β-germanium(IV) nitride (P6₃/m, no. 176) by MACE-MPA-0 (machine-learned potential) => volume of the unit cell 177.3 Å³, number of atoms in the cell 14, volume per atom 12.66 Å³